Simulation summary

At the r2SCAN, harmonic level, LiBeGe (space group P4/nmm) (element: Ge) shows a root-mean-square displacement of Ge along one axis at 298 K by r2SCAN of 0.110 Å. At the r2SCAN, harmonic level, Ge1 Zr1 (space group Cmcm, orthorhombic) (element: Ge) shows a root-mean-square displacement of Ge along one axis at 298 K by r2SCAN of 0.07 Å.